Calculations on PtVO4 [I41md] with Boltzmann equation in the hybrid HSE06 (remark: without scattering by spins) yield a κ_ph anisotropy ratio (max/min, 300 K, HSE06-BTE) of 1.50, a lattice contribution to the thermal conductivity at 300 K, minimized over direction (Boltzmann equation, HSE06 hybrid functional) of 18.72 W/m·K and an average lattice thermal conductivity at 300 K (HSE06) of 21.86 W/m·K.